DFT results

Formula, Symmetry, Method, Result
Na2PbPuTe4, P2/m, r²SCAN+rVV10, distance to the next valence band of its spin 0.00 eV
YIrInGa4, P4/mmm, r²SCAN, bulk modulus 99 GPa